crystal & symmetry & theory & cell volume [Å³] & number of formula units Z \\
\hline
InGa4As5 & I-4m2 & r2SCAN+rVV10 & 471.3 & 2 \\